Simulation summary

At the r²SCAN+rVV10 shifted to the HSE06 gap level, C₁₂H₈Cu₂N₄S₃ (No. 13) shows a refractive index at 589 nm (at 44° from c) of 1.80, a refractive index at 589 nm (at 29° from a) of 2.20 and a refractive index at 589 nm (along b) of 2.26.